1. In₆Ir in P4/mmm, +3% biaxial strain parallel to (110): r2SCAN strain normal to the (110) plane -3.177 %